Calculated properties

Compound; Space group; System; Functional; Result
Pt(001) on Y2Si2O7(110) (thortveitite structure); -; -; r2SCAN+rVV10; interfacial separation 2.06 Å
TaAl2; Pnma; -; TM; density of states within about 0.4 eV of the Fermi energy 0.395 states/eV per atom
Cu2ZnSiS4; Pc; Zn 2p photoelectron line, reference: zinc, in space group 194; r²SCAN; "binding energy EB (E_VBM = 0) 1021.97 eV; core-level shift 0.17 eV; initial-state BE shift -0.90 eV; final-state contribution to the CLS 1.06 eV"
Cu2SnS3; Cmc21; -; r²SCAN; centre of gravity of the occupied S 3p states with respect to the Fermi energy -4.48 eV